First-principles data

Calculations on SrMn2As2 [I4/mmm, No. 139] with DFT-r2SCAN yield a net magnetic moment of 0.00 μB per formula unit. With r²SCAN+rVV10, we obtain for Hg2PI [I-42d, No. 122] a net magnetic moment of 0.00 μB per formula unit. Calculations on MnZn2Te3 [Imm2, No. 44] with DFT-PBE (remark: not the ground state) yield a net magnetic moment of 5.00 μB per formula unit. With r²SCAN+rVV10, we obtain for ZnMnCrTe3 [R3m, No. 160] a net magnetic moment of 1.06 μB per formula unit. Calculations on MnVO4 [I41md, No. 109] with DFT-HSE06 yield a net magnetic moment of 4.00 μB per formula unit. Calculations on BaPbHf2(BO3)4 [R32, No. 155] with DFT-r2SCAN yield a net magnetic moment of 0.00 μB per formula unit. Calculations on AlTiAsO6 [P321] with DFT-r2SCAN yield a net magnetic moment of 0.00 μB per formula unit. Calculations on FeGaRh2O6 [Pc, No. 7] with r²SCAN+U yield a net magnetic moment of 0.00 μB per formula unit. Calculations on Cr3B4 [Immm, No. 71] with vdW-DF2 yield a net magnetic moment of 0.00 μB per formula unit. Calculations on Cs3Sn2Sb2Br [Fmmm, No. 69] with DFT-r2SCAN yield a net magnetic moment of 0.00 μB per formula unit. Calculations on Mn2Ta2O9 [P1, No. 1] with DFT-r2SCAN (remark: the magnetic order is undecided) yield a net magnetic moment of 6.00 μB per formula unit. Calculations on Co2FeZn [P4/mmm] with DFT-r2SCAN (remark: other calculations of this phase find no net moment) yield a net magnetic moment of 6.14 μB per formula unit. With DFT-r2SCAN, we obtain for Sc4GaGe3O4 [P-4m2, No. 115] a net magnetic moment of 0.00 μB per formula unit. Calculations on Li8Sn11SBr32 [C2/m, No. 12] with HSEsol yield a net magnetic moment of 0.00 μB per formula unit. With PBEsol+SOC, we obtain for MnCdCl2 [C2/m, No. 12] a net magnetic moment of 0.00 μB per formula unit. With r²SCAN+rVV10, we obtain for MgZn2Be2Te5 [P-3m1, No. 164] a net magnetic moment of 0.00 μB per formula unit. With DFT-HSE06, we obtain for wurtzite GaP [P63mc] a net magnetic moment of 0.00 μB per formula unit. Calculations on LiVSi2O6 [C2/c, No. 15] with MVS (remark: other calculations of this phase find no net moment) yield a net magnetic moment of 2.0 μB per formula unit. Calculations on Cr2SbCl [R-3m, No. 166] with DFT-PBEsol (remark: another spin order may be lower) yield a net magnetic moment of 7.95 μB per formula unit. Calculations on CrCoNi3B5 [Amm2, No. 38] with DFT-r2SCAN yield a net magnetic moment of 0.00 μB per formula unit. With DFT-r2SCAN, we obtain for Ti2NbC [C2/m] a net magnetic moment of 0.00 μB per formula unit. With DFT-PBE, we obtain for Na5MgSiAs [P-6m2, No. 187] a net magnetic moment of 0.00 μB per formula unit. Calculations on Pd2AuIn [I4/mmm, No. 139] with DFT-r2SCAN yield a net magnetic moment of 0.00 μB per formula unit. Calculations on MnZnGe [I4/mmm, No. 139] with AM05 (remark: other calculations of this phase find no net moment) yield a net magnetic moment of 2.21 μB per formula unit.